C₁₂H₁₄Ru (P2₁2₁2₁), at 4.5 GPa by r2SCAN+D3(BJ) -> longest H bond length in the first coordination shell 1.097 angstrom, ΔV/V -16.25 %